Computed values

[PBEsol] WCrO6 (space group P2_1): conventional cell volume = 207.2 Å³, number of formula units Z = 2
[MACE-MPA-0 (machine-learned potential)] HfTi3O8 (space group Immm): conventional cell volume = 268.4 Å³, number of formula units Z = 2, volume per atom = 11.18 Å³
[SevenNet-l3i5 (machine-learned potential)] KGaSiS4 (space group C2): conventional cell volume (Z = 6) = 1127 Å³
[SevenNet-l3i5 (machine-learned potential)] Fe2P2O7 (space group C2/m) (remark: doubtful: it relaxed to a cell whose proportions differ from the given one's by over 8%): conventional cell volume (Z = 2) = 252.7 Å³, volume per atom = 11.48 Å³
[PET-OMat-S (machine-learned potential)] MgHg4STe4 (space group Imm2): conventional cell volume = 679.6 Å³, number of formula units Z = 2
[r2SCAN+D3(BJ)] Ti4ZrSe10 (space group P-3m1): conventional cell volume = 338.0 Å³, number of formula units Z = 1
[PBEsol] BaCaW2O8 (space group I-4): conventional cell volume = 351.7 Å³, number of atoms in the cell = 24, volume per atom = 14.66 Å³
[PBE] Al2Se3 (space group P6_1): conventional cell volume (30 atoms) = 767.1 Å³
[PBEsol] ScIn2GaN4 (space group P3m1): conventional cell volume = 113.1 Å³, number of formula units Z = 1
[PBEsol] Ba2SrCaSe3S (space group Pm): conventional cell volume = 242.8 Å³, number of formula units Z = 1
[PBEsol] MgCdAg2Sc2Te6 (space group P1): conventional cell volume = 397.2 Å³, number of atoms in the cell = 12
[PBEsol] Ta4SeS (space group P4mm): conventional cell volume = 104.4 Å³, number of formula units Z = 1, volume per atom = 17.40 Å³
[r2SCAN] Ni3AgIn2 (space group P-6m2): conventional cell volume = 99.49 Å³, number of formula units Z = 1, volume per atom = 16.58 Å³
[PBE] SnGeSi4N8 (space group Pm): conventional cell volume = 166.4 Å³, number of atoms in the cell = 14, volume per atom = 11.88 Å³
[optB88-vdW] cubic V3Si: conventional cell volume = 103.4 Å³, number of formula units Z = 2
[r2SCAN] Sr3Sn2O7 (space group Cmcm): conventional cell volume = 682.1 Å³, number of formula units Z = 4
[r2SCAN] MnPt4Cu3 (space group I4/mmm): conventional cell volume (Z = 2) = 220.2 Å³
[r2SCAN+U+rVV10] NaCrPO4 (space group C2/c): conventional cell volume = 321.2 Å³, number of atoms in the cell = 28
[PBE] LaNO4 (space group I4_1/amd): conventional cell volume (Z = 4) = 303.5 Å³
[PBE] Ti4Cu5Ni (space group P4/mmm): conventional cell volume = 139.8 Å³, number of formula units Z = 1
[PBE] Li3Mn2Si (space group Fd-3m): conventional cell volume = 1500 Å³, number of formula units Z = 16, volume per atom = 15.62 Å³
[r2SCAN+rVV10] Ba2SnTe3 (space group P-3m1): conventional cell volume (Z = 1) = 236.6 Å³
[r2SCAN] Sc4SbAs2Se (space group P2/m): conventional cell volume (Z = 1) = 173.7 Å³
[r2SCAN] Ta2FePd (space group P4/mmm): conventional cell volume = 61.08 Å³, number of atoms in the cell = 4, volume per atom = 15.27 Å³
[SCAN] Cd12Se9Te2S (space group Cm): conventional cell volume (Z = 2) = 1400 Å³, volume per atom = 29.17 Å³
[r2SCAN] LaAg3O6 (space group C2/m): conventional cell volume (Z = 2) = 290.6 Å³
[r2SCAN] BeP2 (space group C2/c): conventional cell volume (Z = 16) = 757.9 Å³, volume per atom = 15.79 Å³
[rSCAN] B2 VRu (space group Pm-3m): conventional cell volume = 26.63 Å³, number of formula units Z = 1, volume per atom = 13.31 Å³
[PBEsol] L12 LuPd3: conventional cell volume = 64.84 Å³, number of atoms in the cell = 4
[PBEsol] TiTaGe (space group P4/nmm): conventional cell volume = 95.00 Å³, number of formula units Z = 2
[r2SCAN+rVV10] C7H12Li2O11S (space group P-1): conventional cell volume = 576.8 Å³, number of formula units Z = 2
[r2SCAN] Pb3Sn2S4Se (space group I4mm): conventional cell volume = 534.3 Å³, number of atoms in the cell = 20